Computed values

Formula	Symmetry	Functional	Conventional cell volume [Å³]	Number of atoms in the cell
Cs2PtS2	Immm	DFT (r2SCAN)	292.2	10